1. brannerite-type MgV2O6, vanadium vacancy (Vac_V), in the growth that favours it most: r2SCAN with HSE06 band edges E_form at the VBM (q = +3) 2.77 eV, E_form at the VBM (q = +2) 3.19 eV, E_form at the VBM (q = +1) 4.42 eV, E_form at the VBM (q = 0) 5.91 eV, E_form at the VBM (q = -1) 7.66 eV, E_form at the VBM (q = -2) 10.66 eV
2. Pt2CrAl (space group P4/mmm): r2SCAN meta-GGA volume-normalized absorption cross section of a small nanosphere in water (400–700 nm) 13 μm²/μm³, volume-normalized absorption cross section of a small nanosphere in water (700–1350 nm) 3.5 μm²/μm³
3. Zr48Ta33Cu19 metallic glass: r2SCAN meta-GGA (remark: a learned potential made the glass) density 9.852 g/cm³, average coordination number Z 12.343, mean nearest-neighbour bond distance 3.028 angstrom, energy of formation 0.108 eV/atom
4. chalcopyrite MgSnP2, H in an interstitial position (H_i): r2SCAN with HSE06 band edges ZPL position for hole capture by a center of charge -1 1.20 eV, relaxation energy for hole capture in charge state -1 0.90 eV
5. Cs4KPu3O12 (space group I4/m): r2SCAN+U E_VBM − E_VBM(opposite spin) 0.23 eV, opposite-spin CBM relative to the overall CBM 0.42 eV
6. Y2CoRuAl (space group Imm2): r2SCAN meta-GGA modulus of rigidity (G) 36.6 GPa, Young's modulus 97.3 GPa, ν 0.33, density 6.21 g/cm³, bulk modulus under hydrostatic loading 92.7 GPa, elastic anisotropy index Aᵁ 0.42
7. a-Ge9Si29As27Se35: r2SCAN+rVV10 (remark: a learned potential made the glass; this method failed its lab check; its conductivities tend to be low) vibrational thermal conductivity at 100 K in the Allen–Feldman model 0.157 W m-1 K-1, vibrational thermal conductivity at 150 K in the Allen–Feldman model 0.171 W m-1 K-1, vibrational thermal conductivity at 200 K in the Allen–Feldman model 0.178 W m-1 K-1, vibrational thermal conductivity at 250 K in the Allen–Feldman model 0.181 W m-1 K-1, vibrational thermal conductivity at 400 K in the Allen–Feldman model 0.186 W m-1 K-1, vibrational thermal conductivity at 500 K in the Allen–Feldman model 0.188 W m-1 K-1
8. AgPbICl2 (space group P21/m): r2SCAN+rVV10 first-neighbor distance r(Ag–Cl) 2.58 angstrom, first-neighbor distance r(Pb–Cl) 2.74 angstrom, first-neighbor distance r(Ag–I) 2.83 angstrom
9. BaPtGaO (space group P4/nmm), (001) surface: r2SCAN meta-GGA surface energy σ 0.5 J m⁻²
10. CdAlSbSe (space group R3m), temperature: 600, bands: hse06, carriers: holes, doping: 19: strained cells' levels (r2SCAN, without spin-orbit coupling) deformation potential constant for holes 3.1 eV
11. ZrS2 (space group R-3m): HSE06 + SOC intrinsic Saa(900 K) -496 μV/K, undoped c-axis Seebeck coefficient at 900 K 238 μV/K
12. Ag5Al2 (space group P-1): r2SCAN meta-GGA ρλ along the worst axis 11.3 ×10⁻¹⁶ Ω m²
13. C14H18Br2N2 (space group P1): HSE06 hybrid DFT computed direct band gap 3.29 eV, computed band-gap energy (incl. SOC) 3.12 eV, computed spin-orbit-corrected direct band-gap energy 3.20 eV
14. Ca4SiBr4 (space group C2/m): HSE06 hybrid DFT computed direct band gap 1.07 eV, computed band-gap energy (incl. SOC) 0.97 eV
15. tetragonal AgAlSe2(103)/monoclinic La2SiO5(010) interface: r2SCAN+rVV10 interfacial work of separation 1.07 J m⁻², shortest interatomic distance across the interface 1.75 angstrom, interfacial dipole energy 1.64 eV
16. CaCu6Ga12 (space group R-3m): r2SCAN meta-GGA 3d orbital population per Cu atom (occupied states) 9.7, occupied Cu 3d band center relative to the Fermi level -3.93 eV, 4s orbital population per Ga atom (occupied states) 1.2, occupied Ga 4s band center relative to the Fermi level -6.46 eV, 4p orbital population per Ga atom (occupied states) 2.3, occupied Ga 4p band center relative to the Fermi level -4.07 eV